First-principles data

formula & space group & system & theory & remark & result \\
\hline
RuAsSe & P2$_1$ & Br atom occupying a Se lattice site (BrSe), Wyckoff position 2a (0.35, 0.88, 0.88) & r2SCAN with HSE06 band edges & further charges may be stable & (0/+) charge transition level above the VBM 1.43 eV; (0/+) charge transition level below the CBM 0.26 eV \\
Cd4BeSe5 & I-4 & interstitial H & r2SCAN+rVV10 with HSE06 band edges & - & (−/+) charge transition level above the VBM 1.55 eV; (−/+) charge transition level below the CBM 0.42 eV \\
MoTeO$_6$ & R$\bar{3}$ & native O interstitial (O$_{i}$) & DD-RSH-CAM & - & (+/2+) charge transition level above the VBM 1.84 eV; (+/2+) charge transition level below the CBM 1.62 eV \\
Ga$_4$GeSb$_2$Te & I$\bar{4}$2m & Sb-on-Ge antisite defect (SbGe) & HSE06 & - & (0/+) charge transition level above the VBM 0.91 eV; (0/+) charge transition level below the CBM 0.00 eV \\
diopside (calcium magnesium disilicate) & C2/c & Mn atom occupying a Mg lattice site (MnMg) & HSE06 & - & (+/2+) charge transition level above the VBM 0.90 eV; (+/2+) charge transition level below the CBM 6.11 eV; (0/+) charge transition level above the VBM 2.52 eV; (0/+) charge transition level below the CBM 4.49 eV \\
GaAlSb$_2$ & R3m & H interstitial (H$_{i}$) & r2SCAN+rVV10 with HSE06 band edges & - & (−/+) charge transition level above the VBM 0.40 eV; (−/+) charge transition level below the CBM 0.65 eV \\
amorphous zirconium-silicon-oxygen (16.7 at.% Zr, 16.7 at.% Si and 66.7 at.% O) & - & Cl atom occupying an O site (ClO), mean across sites & HSE06 & this method failed its lab check; a learned potential made the glass & (0/+) charge transition level above the VBM 4.83 eV; (0/+) charge transition level below the CBM 0.74 eV; (−/0) charge transition level above the VBM 3.96 eV; (−/0) charge transition level below the CBM 1.61 eV \\
AgGaSeS & I2$_1$2$_1$2$_1$ & vacancy on the Se sublattice (VSe) & r2SCAN with HSE06 band edges & - & (0/2+) charge transition level above the VBM 0.63 eV; (0/2+) charge transition level below the CBM 1.23 eV; (−/0) charge transition level above the VBM 1.44 eV; (−/0) charge transition level below the CBM 0.42 eV; (2−/−) charge transition level above the VBM 1.82 eV; (2−/−) charge transition level below the CBM 0.05 eV \\